chalcopyrite MgSnAs2 [#122] / DFT (r2SCAN) / unit cell volume: 442.4 Å³ / number of formula units Z: 4
Al1 In5 Sb6 [#6] / PET-MAD-S 1.6 (machine-learned potential) / unit cell volume (Z = 1): 407.9 Å³ / volume per atom: 33.99 Å³
AlAs [I4/mmm] / DFT (r2SCAN) / unit cell volume (Z = 2): 72.76 Å³
Ag1 Ca2 Sb1 [#123] / r²SCAN+rVV10 / volume of the conventional unit cell (4 atoms): 104.4 Å³
CsNaGa2Sb7As [Pmn21] / r²SCAN+rVV10 / unit-cell volume: 764.9 Å³ / number of atoms in the cell: 24
Co2 Cu3 [#71] / MEAM (force field) / volume of the conventional unit cell: 117.1 Å³ / number of atoms in the cell: 10
Ag3 Ba2 Li1 Sn4 [#115] / PET-OMat-S (machine-learned potential) / cell volume: 275.9 Å³ / number of atoms in the cell: 10
Bi8 O8 Se1 Te3 [#12] / SevenNet-l3i5 (machine-learned potential) / cell volume: 815.9 Å³ / number of formula units Z: 2 / volume per atom: 20.40 Å³
Li8 O8 Sn1 Ti1 [#38] / LDA+U / cell volume V (Z = 2): 359.0 Å³
ordered MgW0.5Mo0.5N2 [#187] / DFT (r2SCAN) / volume of the unit cell: 77.28 Å³ / number of atoms in the cell: 8
As1 Bi2 Y3 [#164] / r²SCAN+rVV10 / cell volume V: 172.3 Å³ / number of formula units Z: 1
Li(O2)4 [R-3m] / DFT (r2SCAN) / volume of the conventional unit cell (hexagonal axes, 27 atoms): 327.5 Å³ / volume per atom: 12.13 Å³
calcite-type gallium borate / SevenNet-l3i5 (machine-learned potential) / volume of the unit cell (hexagonal axes): 267.2 Å³ / number of atoms in the cell: 30
O4 Sb1 Sc1 [#15] / DFT (r2SCAN) / unit cell volume: 269.3 Å³ / number of atoms in the cell: 24
Li9Rh4Cd2In5 [Pmm2] / r²SCAN+rVV10 / unit cell volume: 327.0 Å³ / number of atoms in the cell: 20 / volume per atom: 16.35 Å³
Cu9 Na1 [#129] / r²SCAN+rVV10 / cell volume (20 atoms): 277.0 Å³
Br6 K2 P1 Tl1 [#148] / optPBE-vdW / volume of the conventional unit cell (hexagonal axes): 1091 Å³ / number of formula units Z: 3
Co1 Sb2 Ti5 [#140] / PET-OMAD-S (machine-learned potential) / conventional cell volume: 535.2 Å³ / number of formula units Z: 4
Co1 Ge5 O14 Sr3 [#150] / PBE+U / unit cell volume: 316.7 Å³ / number of formula units Z: 1 / volume per atom: 13.77 Å³
Ag3PO3 [R3c] / r²SCAN+D4 / volume of the unit cell (hexagonal axes): 561.1 Å³ / number of formula units Z: 6
Heusler Rh2MnSn [#225] / DFT (r2SCAN) / unit cell volume (16 atoms): 245.1 Å³
bixbyite lutetium oxide / RPBE / cell volume (80 atoms): 1170 Å³
Al1 Bi2 Te3 [#164] / r²SCAN+D4 / volume of the unit cell (Z = 2): 421.4 Å³
K1 O8 Re2 V1 [#164] / PBE+U / cell volume V: 216.8 Å³ / number of formula units Z: 1